{"compound": "B2 RhAl", "space_group": "Pm-3m", "method": "HSE06+D3", "conventional cell volume [Å³]": 25.14, "number of formula units Z": 1}
{"compound": "ordered SrNiRuSi0.5Ge1.5", "space_group": "C2", "method": "PET-OMat-S (machine-learned potential)", "conventional cell volume [Å³]": 370.7, "number of atoms in the cell": 20}
{"compound": "Hf4C3O", "space_group": "Cmmm", "method": "DFT (r2SCAN)", "conventional cell volume (16 atoms) [Å³]": 196.6}
{"compound": "infinite-layer CaCoO2", "space_group": "P4/mmm", "method": "WC", "conventional cell volume [Å³]": 45.10, "number of atoms in the cell": 4}
{"compound": "Zr2NbAu", "space_group": "P4/mmm", "method": "r²SCAN+SOC", "conventional cell volume [Å³]": 79.58, "number of atoms in the cell": 4}
{"compound": "A15 Nb3Ir", "method": "rev-vdW-DF2", "conventional cell volume [Å³]": 137.0, "number of atoms in the cell": 8}
{"compound": "ordered Ga0.5Al0.5N", "space_group": "P3m1", "method": "DFT (r2SCAN)", "conventional cell volume (4 atoms) [Å³]": 43.69}
{"compound": "Li4Br3Cl", "space_group": "Pm-3m", "method": "DFT (r2SCAN)", "conventional cell volume [Å³]": 158.3, "number of atoms in the cell": 8}
{"compound": "ordered BiI2.5Br0.5", "space_group": "P1", "method": "rVV10", "conventional cell volume [Å³]": 334.7, "number of atoms in the cell": 8}
{"compound": "K2TaNbO6", "space_group": "Fm-3m", "method": "SevenNet-l3i5 (machine-learned potential)", "conventional cell volume [Å³]": 528.9, "number of formula units Z": 4}
{"compound": "Ho3AsSeS", "space_group": "P63mc", "method": "r²SCAN+rVV10", "conventional cell volume [Å³]": 269.4, "number of formula units Z": 2, "volume per atom [Å³]": 22.45}
{"compound": "β-PtO2", "space_group": "Pnnm", "method": "DFT (r2SCAN)", "conventional cell volume (Z = 2) [Å³]": 64.77, "volume per atom [Å³]": 10.80}
{"compound": "CaTaNbO6", "space_group": "P3", "method": "r²SCANh", "conventional cell volume [Å³]": 119.2, "number of atoms in the cell": 9}
{"compound": "Li2Ni4O5", "space_group": "P-3m1", "method": "r²SCAN+U+rVV10", "conventional cell volume (11 atoms) [Å³]": 95.26}
{"compound": "MgHfO3", "space_group": "R3c", "method": "MACE-MPA-0 (machine-learned potential)", "conventional cell volume (hexagonal axes) [Å³]": 349.6, "number of atoms in the cell": 30, "volume per atom [Å³]": 11.65}
{"compound": "CdAsP", "space_group": "I212121", "method": "DFT (r2SCAN)", "conventional cell volume [Å³]": 286.4, "number of atoms in the cell": 12}
{"compound": "hcp Li", "method": "PET-MAD-S 1.6 (machine-learned potential)", "conventional cell volume [Å³]": 42.27, "number of atoms in the cell": 2}
{"compound": "vacancy-ordered double perovskite Cs2SnCl6", "space_group": "Fm-3m", "method": "DFT (LDA)", "conventional cell volume (Z = 4) [Å³]": 1008}
{"compound": "Li7Ti7Nb5O30", "space_group": "P3", "method": "r²SCAN+rVV10", "conventional cell volume [Å³]": 523.3, "number of formula units Z": 1}
{"compound": "Ta2TiGe3C6", "space_group": "P3m1", "method": "hybrid DFT (HSE06)", "conventional cell volume (Z = 1) [Å³]": 154.4, "volume per atom [Å³]": 12.87}
{"compound": "HfNb3N4", "space_group": "Pm-3m", "method": "WC", "conventional cell volume (8 atoms) [Å³]": 86.68, "volume per atom [Å³]": 10.84}
{"compound": "cubic BaZrO3", "space_group": "Pm-3m", "method": "DFT (r2SCAN)", "conventional cell volume [Å³]": 74.36, "number of atoms in the cell": 5}
{"compound": "Ru7Co", "space_group": "Fm-3m", "method": "GFN1-xTB (tight binding)", "conventional cell volume [Å³]": 434.4, "number of atoms in the cell": 32, "volume per atom [Å³]": 13.57}
{"compound": "CaIn2O4", "space_group": "Fd-3m", "method": "DFT (r2SCAN)", "conventional cell volume (Z = 8) [Å³]": 805.3}